{"compound": "C9H13N5O6", "space_group": "P-1", "method": "r²SCAN+rVV10", "mean C Bader volume [Å3]": 8.0, "mean H Bader volume [Å3]": 4.1, "mean O Bader volume [Å3]": 16.3, "mean N Bader volume [Å3]": 11.6}
{"compound": "NdHO", "space_group": "P4/nmm", "system": "at T = 600 K", "method": "r2SCAN", "lattice thermal conductivity κ_L in the a direction [W/m-K]": 6.4, "κ_lat (b axis) [W/m-K]": 6.4, "c-axis lattice thermal conductivity [W/m-K]": 5.5}
{"compound": "Ta0.86Nb0.14O2.5 glass", "method": "r²SCAN+rVV10", "remark": "a learned potential made the glass", "average Born effective charge of Nb [e]": 6.00, "average Born effective charge of O [e]": -2.56, "average Born effective charge of Ta [e]": 6.46}
{"compound": "Ca3Ge4", "space_group": "P63/m", "system": "aluminum substituting for germanium, site multiplicity 6, Wyckoff letter h, frac. coords 0.37 0.06 0.25", "method": "DD-RSH-CAM", "trap level E_t − E_v (0/-1) [eV]": 0.36, "trap depth E_c − E_t (0/-1) [eV]": 0.23}
{"compound": "LiPaUSe4", "space_group": "Imma", "method": "r²SCAN+rVV10", "largest sphere-integrated spin magnetic moment [Bohr magnetons]": 2.57}
{"compound": "Sr2PtHfO6", "space_group": "C2/m", "system": "valence-band holes", "method": "r²SCAN with spin–orbit coupling", "largest ratio of power factor to scattering time at room temperature [×10¹⁰ W/(m K² s)]": 19, "largest ratio of power factor to scattering time at 600 K [×10¹⁰ W/(m K² s)]": 30, "largest ratio of power factor to scattering time at 900 K [×10¹⁰ W/(m K² s)]": 33}
{"compound": "Ba3ZnPtO6", "space_group": "R-3c", "system": "nitrogen substituting for oxygen, at the defect's most favorable μ limit", "method": "r²SCAN with HSE06 band edges", "energy of formation for net charge 0 with the electron chemical potential at the VBM [eV]": 3.56, "energy of formation for net charge -1 with the electron chemical potential at the VBM [eV]": 5.44}
{"compound": "TaGe", "space_group": "P213", "method": "r2SCAN", "unscreened plasma frequency [eV]": 4.4, "rms electron speed at E_F [×10⁶ m/s]": 0.64, "electronic density of states N(E_F) for both spin directions [per eV per atom]": 0.30, "electron-phonon coupling strength": 0.33, "λ_tr": 0.34, "median phonon energy weighted by α_tr²F(ω)/ω [meV]": 15}
{"compound": "PdCr2S4", "space_group": "Fd-3m", "method": "HSE06", "computed E_g [eV]": 0.0}
{"compound": "K2NaSbSe4", "space_group": "I-42m", "method": "r²SCAN+rVV10", "mean K Bader volume [Å3]": 21.1, "mean Na Bader volume [Å3]": 10.6, "mean Sb Bader volume [Å3]": 21.6, "mean Se Bader volume [Å3]": 39.5}
{"compound": "YFePd6", "space_group": "P4/mmm", "method": "r2SCAN", "mean Y Bader volume [Å3]": 13.0, "mean Fe Bader volume [Å3]": 11.0, "mean Pd Bader volume [Å3]": 17.1}
{"compound": "Sc6Ru7Al16", "space_group": "Fm-3m", "method": "r2SCAN", "average linear CTE at 1000 K [10⁻⁶/K]": 10.1, "average linear CTE at 1300 K [10⁻⁶/K]": 10.2}
{"compound": "NbPS", "space_group": "Immm", "method": "r2SCAN", "optical dielectric constant (real part, 633 nm)": 13, "imaginary permittivity ε″ at 633 nm": 12}
{"compound": "Fe2IrPd2Pt2", "space_group": "C2/m", "method": "r2SCAN", "magnetization [T]": 1.00, "spin polarisation P(E_F) [%]": -22}
{"compound": "SrCaV(PO4)2", "space_group": "P-1", "method": "r²SCAN+U", "effective mass m_n* for electrons 23° away from [1−10] [m_e]": 0.57, "m_e* at 8° from the ab-plane normal [m_e]": 0.83, "effective mass m_n* for electrons 14° away from [110] [m_e]": 0.88}
{"compound": "Sr2Pt6Al", "space_group": "C2/m", "method": "r²SCAN+rVV10", "particle elongation (Gibbs–Wulff construction)": 1.02, "flatness of the crystal's equilibrium form": 1.219, "surface area fraction of the dominant form on the equilibrium crystal shape [%]": 26, "weighted surface energy of the Wulff shape [J/m²]": 1.44, "nanoparticle formation energy (size 5 nm) [eV atom⁻¹]": -0.554, "Wulff crystal sphericity": 0.94}